{"formula": "Cs2VO8P2", "sg": "Pnma, orthorhombic", "xc": "r²SCAN+U", "E above hull [meV/atom]": 0.0, "crystallographic density Dx [g/cc]": 3.62}
{"formula": "C26H18Br2N2Ni", "sg": "P-1, triclinic", "xc": "r²SCAN+rVV10", "E above hull [meV/atom]": 247, "cohesive energy of the solid [eV per atom]": 5.27, "crystallographic density Dx [g/cc]": 1.78}